First-principles data

## rhombohedral Cu₂CdSn₃S₈ (R-3m, no. 166)
r²SCAN results
energy spacing of the two uppermost valence bands: 0.00 eV

## trigonal MgZnSe₂ (P3m1, no. 156), Al_Mg
HSE06 results
(+/0) donor level above the valence band: 2.74 eV
(+/0) donor level below the conduction band: 0.04 eV

## monoclinic KHoSiS₄ (P2₁, no. 4)
HSE06 results
remark: 4f levels left out
calculated energy gap: 3.90 eV

## Tl2CdCoF6 (P2/m)
r²SCAN+U results
formation energy relative to the convex hull: 4 meV atom⁻¹
mass per unit volume: 7.39 g cm⁻³
DFT+SOC formation energy: -2.196 eV/atom

## tetragonal LaY₂Cu₃ (P4/mmm, no. 123)
r²SCAN results
reflectivity (450 nm): 47 %
reflectivity (550 nm): 41 %
reflectivity (633 nm): 50 %
reflectivity (650 nm): 52 %

## tetragonal TiMnPd₆Zn₈ (I4/mmm, no. 139)
PBEsol results
remark: doubtful
cell volume per atom: 13.8 A^3/atom

## La3FeO6 (Cmc21)
HSE06 results
calculated energy gap: 4.29 eV

## Bi3(TeO6)(BO3) (P63), Te on Bi's site, in the growth that favours it most
r²SCAN with HSE06 band edges results
formation energy for E_F in the middle of the band gap: 0.68 eV

## PtIn6Ge2O9 (Fm-3m), Sn on In's site, in the growth that favours it most
r²SCAN with HSE06 band edges results
remark: further charges may be stable
formation energy for E_F in the middle of the band gap: -0.11 eV

## monoclinic Ca₂MgSnCl₈ (P2/m, no. 10), 119Sn Mössbauer parameters
r²SCAN+rVV10 results
δ_IS (Sn, rel. to CaSnO₃ or SnO₂): 4.41 mm/s
nuclear quadrupole splitting of Sn: -0.32 mm/s
V_zz at the Sn nucleus: 3.78 ×10²¹ V/m²
EFG asymmetry parameter η at the Sn site: 0.26

## SrPdPt2O6 (Cmmm), Bi substituting for Pd, 1 in 4
HSE06 results
remark: doubtful: a missing or small moment may come from starting with too little spin, or none
calculated E_gap (HOMO-LUMO): 0.000 eV

## monoclinic Mg₂CdZnSe₄ (Cm, no. 8)
r²SCAN+D3(BJ)-ATM results
remark: doubtful: it includes the strain energy of another functional's geometry
formation energy per atom: -1.11 eV/atom

## rhombohedral NaRuO₃ (R-3m, no. 166)
MACE-MPA-0 (machine-learned potential) results
cell volume per atom: 13.7 A^3/atom

## AgZn2GaSe4 (Pm), Ga vacancy, in the growth that favours it most
r²SCAN with HSE06 band edges results
remark: further charges may be stable
formation energy at the VBM for charge state -2: 1.17 eV
formation energy at the VBM for charge state -3: 2.34 eV

## ZrCoAs2 (P4/nmm)
r²SCAN results
fractional change in magnetic moment per fractional change in volume: 0.84
bulk modulus under hydrostatic loading: 137 GPa

## rhombohedral ZnAlPS (R3m, no. 160), Ga_Zn, 1 in 16
r²SCAN+SOC results
remark: doubtful
substitutional energy: 1.83 eV

## MnNi4Al (C2/m)
r²SCAN results
elastic constant C44: 134 GPa
elastic constant C55: 75.0 GPa
elastic constant C66: 127 GPa
elastic constant C15: 30.6 GPa
elastic constant C25: 3.6 GPa
elastic constant C35: -28.3 GPa

## cubic yttrium dodecaboride (YB₁₂) (Fm-3m, no. 225), at 300 K
r²SCAN results
50% thermal conductivity accumulation frequency: 143 1/cm
90% thermal conductivity accumulation frequency: 462 1/cm

## InAl3P4 (Pmn21)
DD-RSH-CAM with spin-orbit coupling results
calculated energy gap: 2.60 eV

## Ba8Hf3Zr5O24 (Pm-3m)
r²SCAN, of the electrons alone, at long wavelengths results
birefringence Δn: 0.000
RI: 2.105

## rhombohedral Pb₅STe₄ (R3m, no. 160)
HSE06 results
formation energy per atom: -0.31 eV/atom

## Ti2Co2Pd (P4/mbm)
r²SCAN results
ρ × λ (worst axis): 24.5 ×10⁻¹⁶ Ω m²

## C14H13Ag2NO5P2 (P-1)
r²SCAN+rVV10 results
V_zz at the N nucleus: -5.69 ×10²¹ V/m²
EFG asymmetry parameter η at the N site: 0.03
unsigned quadrupole coupling constant (QCC) of N: 2.81 MHz
highest nuclear quadrupole resonance frequency of nitrogen: 2.13 MHz

## TaRhPt2 (Amm2)
r²SCAN results
elastic constant C11: 489 GPa
elastic constant C12: 202 GPa
elastic constant C13: 201 GPa
elastic constant C22: 455 GPa
elastic constant C23: 192 GPa
elastic constant C33: 458 GPa